Calculated properties

Compound & Symmetry & Theory & Result \\
\hline
Ac2SnO2 & I4/mmm & r²SCAN+rVV10 & 6d orbital population per Ac atom (occupied states) 1.3; normalized first moment of the occupied Ac 6d projected density of states about the VBM -3.32 eV; 5f orbital population per Ac atom (occupied states) 0.4; normalized first moment of the occupied Ac 5f projected density of states about the VBM -2.95 eV; 5s orbital population per Sn atom (occupied states) 1.5; normalized first moment of the occupied Sn 5s projected density of states about the VBM -6.34 eV \\
Y3InC & No. 221 & r²SCAN & 4d orbital population per Y atom (occupied states) 1.9; 5s orbital population per In atom (occupied states) 1.2; EF-referenced center of mass of the occupied In 5s partial DOS -5.30 eV; 5p orbital population per In atom (occupied states) 2.7; EF-referenced center of mass of the occupied In 5p partial DOS -1.16 eV; 2p orbital population per C atom (occupied states) 3.4 \\
In3Ga3Sn & No. 148 & r²SCAN & 5s orbital population per In atom (occupied states) 1.2; EF-referenced center of mass of the occupied In 5s partial DOS -4.87 eV; 5p orbital population per In atom (occupied states) 1.7; EF-referenced center of mass of the occupied In 5p partial DOS -3.73 eV; 4s orbital population per Ga atom (occupied states) 1.3; EF-referenced center of mass of the occupied Ga 4s partial DOS -5.45 eV \\
ScMgRu & No. 63 & r²SCAN & 3d orbital population per Sc atom (occupied states) 1.9; EF-referenced center of mass of the occupied Sc 3d partial DOS -1.77 eV; 4d orbital population per Ru atom (occupied states) 7.8; EF-referenced center of mass of the occupied Ru 4d partial DOS -1.69 eV \\
LiTl3Ga2I6 & No. 12 & r²SCAN+rVV10 & 5p orbital population per I atom (occupied states) 5.3; normalized first moment of the occupied I 5p projected density of states about the VBM -2.12 eV \\
Sr2CeOsO6 & No. 14 & r²SCAN & 2p orbital population per O atom (occupied states) 4.9; normalized first moment of the occupied O 2p projected density of states about the VBM -4.58 eV \\
AgAu5In2 & No. 55 & r²SCAN & 4d orbital population per Ag atom (occupied states) 9.8; EF-referenced center of mass of the occupied Ag 4d partial DOS -4.99 eV; 5d orbital population per Au atom (occupied states) 9.7; EF-referenced center of mass of the occupied Au 5d partial DOS -4.75 eV; 5s orbital population per In atom (occupied states) 1.3; EF-referenced center of mass of the occupied In 5s partial DOS -6.20 eV \\
La4RuCd & No. 216 & r²SCAN & 5d orbital population per La atom (occupied states) 2.3; EF-referenced center of mass of the occupied La 5d partial DOS -1.39 eV; 4f orbital population per La atom (occupied states) 0.2; EF-referenced center of mass of the occupied La 4f partial DOS -1.28 eV; 4d orbital population per Ru atom (occupied states) 7.4; EF-referenced center of mass of the occupied Ru 4d partial DOS -2.07 eV \\
La2MgSnN & No. 123 & r²SCAN & 5p orbital population per Sn atom (occupied states) 3.1; EF-referenced center of mass of the occupied Sn 5p partial DOS -2.00 eV; 2p orbital population per N atom (occupied states) 4.2; EF-referenced center of mass of the occupied N 2p partial DOS -3.39 eV \\
HfSiSe & P4/nmm & r²SCAN & 5d orbital population per Hf atom (occupied states) 3.0; 3p orbital population per Si atom (occupied states) 2.9; 4p orbital population per Se atom (occupied states) 4.5; EF-referenced center of mass of the occupied Se 4p partial DOS -3.87 eV \\
Ba3Zn10In & Immm & r²SCAN & 5p orbital population per In atom (occupied states) 3.5; EF-referenced center of mass of the occupied In 5p partial DOS -2.17 eV \\
scottyite (BaCu2Si2O7) & - & r²SCAN+U & 5p orbital population per Ba atom (occupied states) 5.9; normalized first moment of the occupied Ba 5p projected density of states about the VBM -10.73 eV; 3d orbital population per Cu atom (occupied states) 9.2; normalized first moment of the occupied Cu 3d projected density of states about the VBM -3.24 eV; 3p orbital population per Si atom (occupied states) 0.9; normalized first moment of the occupied Si 3p projected density of states about the VBM -4.54 eV \\
CaNi6Ga4 & P-6m2 & r²SCAN & 3d orbital population per Ni atom (occupied states) 8.9; EF-referenced center of mass of the occupied Ni 3d partial DOS -1.87 eV; 4s orbital population per Ga atom (occupied states) 1.3; EF-referenced center of mass of the occupied Ga 4s partial DOS -6.98 eV; 4p orbital population per Ga atom (occupied states) 2.5; EF-referenced center of mass of the occupied Ga 4p partial DOS -3.53 eV \\
C14H14Cl2N2O4Pt & No. 15 & r²SCAN+rVV10 & 2p orbital population per C atom (occupied states) 2.7; normalized first moment of the occupied C 2p projected density of states about the VBM -5.53 eV; 2p orbital population per O atom (occupied states) 4.4; normalized first moment of the occupied O 2p projected density of states about the VBM -4.16 eV; 3p orbital population per Cl atom (occupied states) 5.5; normalized first moment of the occupied Cl 3p projected density of states about the VBM -1.66 eV \\
Pd9PtIn2 & P4/mmm & r²SCAN & 4d orbital population per Pd atom (occupied states) 9.3; EF-referenced center of mass of the occupied Pd 4d partial DOS -2.53 eV; 5d orbital population per Pt atom (occupied states) 9.0; EF-referenced center of mass of the occupied Pt 5d partial DOS -2.69 eV; 5s orbital population per In atom (occupied states) 1.1; EF-referenced center of mass of the occupied In 5s partial DOS -6.20 eV \\
BaGdZn3GaO7 & No. 186 & r²SCAN & 3d orbital population per Zn atom (occupied states) 9.9; normalized first moment of the occupied Zn 3d projected density of states about the VBM -4.46 eV; 4s orbital population per Ga atom (occupied states) 0.5; normalized first moment of the occupied Ga 4s projected density of states about the VBM -5.82 eV; 4p orbital population per Ga atom (occupied states) 0.8; normalized first moment of the occupied Ga 4p projected density of states about the VBM -3.81 eV \\
Pd3Pt4Sn & No. 51 & r²SCAN & 4d orbital population per Pd atom (occupied states) 9.3; EF-referenced center of mass of the occupied Pd 4d partial DOS -2.75 eV; 5d orbital population per Pt atom (occupied states) 9.0; EF-referenced center of mass of the occupied Pt 5d partial DOS -3.08 eV; 5s orbital population per Sn atom (occupied states) 1.3; EF-referenced center of mass of the occupied Sn 5s partial DOS -8.64 eV \\
NiIr2Ga3 & No. 123 & r²SCAN & 3d orbital population per Ni atom (occupied states) 8.9; EF-referenced center of mass of the occupied Ni 3d partial DOS -2.19 eV; 5d orbital population per Ir atom (occupied states) 8.1; EF-referenced center of mass of the occupied Ir 5d partial DOS -3.48 eV; 4s orbital population per Ga atom (occupied states) 1.0; EF-referenced center of mass of the occupied Ga 4s partial DOS -8.39 eV \\
spinel CuAl5S8 & - & r²SCAN & 3d orbital population per Cu atom (occupied states) 9.8; normalized first moment of the occupied Cu 3d projected density of states about the VBM -1.29 eV; 3p orbital population per Al atom (occupied states) 1.7; 3p orbital population per S atom (occupied states) 4.7; normalized first moment of the occupied S 3p projected density of states about the VBM -3.57 eV \\
AgGa5Al6 & No. 12 & r²SCAN & 4d orbital population per Ag atom (occupied states) 9.7; EF-referenced center of mass of the occupied Ag 4d partial DOS -5.91 eV; 4s orbital population per Ga atom (occupied states) 1.2; EF-referenced center of mass of the occupied Ga 4s partial DOS -5.69 eV; 4p orbital population per Ga atom (occupied states) 2.0; EF-referenced center of mass of the occupied Ga 4p partial DOS -4.49 eV \\
SrCaFeSnO6 & No. 216 & r²SCAN+U & 3d orbital population per Fe atom (occupied states) 5.6; EF-referenced center of mass of the occupied Fe 3d partial DOS -6.04 eV; 5s orbital population per Sn atom (occupied states) 0.5; EF-referenced center of mass of the occupied Sn 5s partial DOS -7.41 eV; 5p orbital population per Sn atom (occupied states) 0.9; EF-referenced center of mass of the occupied Sn 5p partial DOS -4.59 eV \\
SrCuAs & No. 109 & r²SCAN & 3d orbital population per Cu atom (occupied states) 9.8; normalized first moment of the occupied Cu 3d projected density of states about the VBM -3.01 eV; 4s orbital population per As atom (occupied states) 1.7; normalized first moment of the occupied As 4s projected density of states about the VBM -10.86 eV; 4p orbital population per As atom (occupied states) 4.7; normalized first moment of the occupied As 4p projected density of states about the VBM -2.68 eV \\
Ca2Cu3Ga2 & No. 12 & r²SCAN & 3d orbital population per Cu atom (occupied states) 9.8; EF-referenced center of mass of the occupied Cu 3d partial DOS -3.19 eV; 4s orbital population per Ga atom (occupied states) 1.5; EF-referenced center of mass of the occupied Ga 4s partial DOS -6.48 eV; 4p orbital population per Ga atom (occupied states) 3.1; EF-referenced center of mass of the occupied Ga 4p partial DOS -2.48 eV \\
AgF & Pm-3m & r²SCAN & 4d orbital population per Ag atom (occupied states) 9.9; EF-referenced center of mass of the occupied Ag 4d partial DOS -1.37 eV; 2p orbital population per F atom (occupied states) 5.7; EF-referenced center of mass of the occupied F 2p partial DOS -3.43 eV \\
HfCu6Zn6 & Immm & r²SCAN & 5d orbital population per Hf atom (occupied states) 3.6; EF-referenced center of mass of the occupied Hf 5d partial DOS -2.21 eV; 3d orbital population per Cu atom (occupied states) 9.8; EF-referenced center of mass of the occupied Cu 3d partial DOS -3.33 eV; 3d orbital population per Zn atom (occupied states) 10; EF-referenced center of mass of the occupied Zn 3d partial DOS -7.54 eV \\
Zr4InSn & P4/mcc & r²SCAN & 4d orbital population per Zr atom (occupied states) 3.0; EF-referenced center of mass of the occupied Zr 4d partial DOS -1.11 eV; 5s orbital population per In atom (occupied states) 1.1; EF-referenced center of mass of the occupied In 5s partial DOS -5.94 eV; 5p orbital population per In atom (occupied states) 2.5; EF-referenced center of mass of the occupied In 5p partial DOS -2.10 eV \\
DyRhBi & No. 189 & r²SCAN & 5d orbital population per Dy atom (occupied states) 2.1; EF-referenced center of mass of the occupied Dy 5d partial DOS -2.67 eV; 4d orbital population per Rh atom (occupied states) 8.5; EF-referenced center of mass of the occupied Rh 4d partial DOS -2.42 eV; 6s orbital population per Bi atom (occupied states) 1.6; EF-referenced center of mass of the occupied Bi 6s partial DOS -11.73 eV \\
Ca2IrPdN & No. 123 & r²SCAN & 5d orbital population per Ir atom (occupied states) 7.7; EF-referenced center of mass of the occupied Ir 5d partial DOS -2.97 eV; 4d orbital population per Pd atom (occupied states) 9.7; EF-referenced center of mass of the occupied Pd 4d partial DOS -2.13 eV; 2p orbital population per N atom (occupied states) 4.3; EF-referenced center of mass of the occupied N 2p partial DOS -5.34 eV \\
C4H10Al3FNO13P3 & No. 2 & r²SCAN+rVV10 & 2p orbital population per F atom (occupied states) 5.7; normalized first moment of the occupied F 2p projected density of states about the VBM -3.86 eV \\
C19H14O2S3 & No. 2 & r²SCAN+rVV10 & 3p orbital population per S atom (occupied states) 3.8; normalized first moment of the occupied S 3p projected density of states about the VBM -3.50 eV \\
LaIrSn & No. 62 & r²SCAN & 5d orbital population per La atom (occupied states) 2.2; EF-referenced center of mass of the occupied La 5d partial DOS -2.65 eV; 4f orbital population per La atom (occupied states) 0.2; EF-referenced center of mass of the occupied La 4f partial DOS -1.88 eV; 5d orbital population per Ir atom (occupied states) 8.1; EF-referenced center of mass of the occupied Ir 5d partial DOS -2.51 eV \\
Y2RhPd & No. 123 & r²SCAN & 4d orbital population per Y atom (occupied states) 2.0; EF-referenced center of mass of the occupied Y 4d partial DOS -2.56 eV; 4d orbital population per Rh atom (occupied states) 8.4; EF-referenced center of mass of the occupied Rh 4d partial DOS -2.48 eV; 4d orbital population per Pd atom (occupied states) 9.3; EF-referenced center of mass of the occupied Pd 4d partial DOS -3.55 eV \\